Simulation summary

Compound	Symmetry	Case	Functional	Result
ScCr6Si6	P6/mmm	-	r²SCAN	unscreened free-carrier plasma energy ħω_p 4.15 eV; lowest principal unscreened plasma frequency 3.64 eV; ħω of the lowest plasmon 20.17 eV; fraction of incident sunlight absorbed by an opaque specimen 45 %; daylight transmission at 10 nm thickness 25 %; spectral width of the hyperbolic regime 0.00 eV
Cd4As2I3	Pa-3	geometry: r2SCAN-rVV10	PBE0	calculated bandgap energy 2.83 eV